Computed values

Within MACE-MPA-0 (machine-learned potential), PtRu3 (P-6m2) is found to have a unit cell volume of 57.05 Å³ and a number of formula units Z of 1.
ordered In0.2Al0.8N (Imm2) was studied in PBEsol, where its unit cell volume (20 atoms) equals 226.7 Å³.
Within r2SCAN+U, Fe3O4 (Imma) is found to have a unit cell volume (Z = 4) of 300.7 Å³.
Within r²SCAN, SnSrGe (P3m1) is found to have a unit cell volume of 87.84 Å³ and a number of atoms in the cell of 3.
SnSr3Li4GeN6 (Cm) was studied in r²SCAN, where its unit cell volume equals 411.1 Å³ and its number of atoms in the cell equals 30.
Within PET-OMat-S (machine-learned potential), CrZr2N (P6_3/mmc) (remark: not the ground state) is found to have a unit cell volume (Z = 2) of 129.4 Å³.
Within HSE06, NiSiS (Pca2_1) is found to have a unit cell volume (Z = 4) of 164.4 Å³.
Within PBE, Ti3CN2 (P-3m1) is found to have a unit cell volume (Z = 1) of 58.73 Å³.
Within r²SCAN, VHfSr2C2N2 (P6_3/mmc) is found to have a unit cell volume (16 atoms) of 221.9 Å³.
Within PBE, trigonal Bi2Pt (P31m) is found to have a unit cell volume of 243.8 Å³, a number of atoms in the cell of 9 and a volume per atom of 27.09 Å³.
Sn3Nb2SSe9 (P3m1) was studied in r2SCAN+rVV10, where its unit cell volume equals 364.4 Å³ and its number of atoms in the cell equals 15.
Ag2TaNbO6 (Amm2) was studied in LDA, where its unit cell volume (20 atoms) equals 322.4 Å³.
AgCu2Y6 (Immm) was studied in r²SCAN, where its unit cell volume (Z = 4) equals 930.6 Å³ and its volume per atom equals 25.85 Å³.
CoVSi (Pnma) was studied in PET-OMAD-S (machine-learned potential), where its unit cell volume equals 139.9 Å³ and its number of atoms in the cell equals 12.
NaPO3 (P31) was studied in HSE06, where its unit cell volume equals 220.5 Å³ and its number of formula units Z equals 3.
Within rVV10, NbTe2 (Fmm2) is found to have a unit cell volume (Z = 4) of 339.2 Å³.
KLaIn2Cl6 (R3) was studied in HSE06, where its unit cell volume (hexagonal axes) equals 1085 Å³, its number of formula units Z equals 3 and its volume per atom equals 36.17 Å³.
Within PET-OMAD-S (machine-learned potential), W2Ru5Cu (Amm2) is found to have a unit cell volume of 218.2 Å³ and a number of formula units Z of 2.
Cu2NiFeO4 (P2/m) was studied in r²SCAN, where its unit cell volume equals 86.72 Å³ and its number of formula units Z equals 1.
Cu3Mg (R-3m) was studied in r²SCAN, where its unit cell volume (hexagonal axes, 72 atoms) equals 974.9 Å³.
Within PBE, AlSc2N3 (Immm) is found to have a unit cell volume of 127.3 Å³ and a number of formula units Z of 2.
Cu4Cr2GdGe6 (Cmm2) was studied in PBE+U, where its unit cell volume equals 395.2 Å³ and its number of atoms in the cell equals 26.
Within r²SCAN, AuYSrSeTe2 (Cmcm) is found to have a unit cell volume (24 atoms) of 689.4 Å³.
W4VSi3 (I4/mcm) was studied in r2SCAN+SOC, where its unit cell volume (32 atoms) equals 444.6 Å³ and its volume per atom equals 13.89 Å³.
spinel Cr2CdS4 was studied in r2SCAN+rVV10, where its unit cell volume equals 1075 Å³ and its number of formula units Z equals 8.
Within r²SCAN, Pt4BaGe12 (Im-3) is found to have a unit cell volume (34 atoms) of 662.3 Å³.
Within r2SCAN+rVV10, PbTe3 (P4/nmm) is found to have a unit cell volume (Z = 2) of 263.0 Å³.
FeCo3Ni3 (R3m) was studied in MACE-MPA-0 (machine-learned potential), where its unit cell volume (hexagonal axes, 21 atoms) equals 233.3 Å³ and its volume per atom equals 11.11 Å³.
CrO2 (I4/m) was studied in r²SCAN, where its unit cell volume (Z = 8) equals 277.4 Å³.
NiPtBi2 (P-3m1) was studied in r2SCAN-L, where its unit cell volume (Z = 1) equals 86.46 Å³.
Cu2RhTi (P4/mmm) was studied in HSE06, where its unit cell volume (Z = 1) equals 52.66 Å³.
Within MACE-MPA-0 (machine-learned potential), PbClI (F-43m) is found to have a unit cell volume (Z = 4) of 428.2 Å³ and a volume per atom of 35.68 Å³.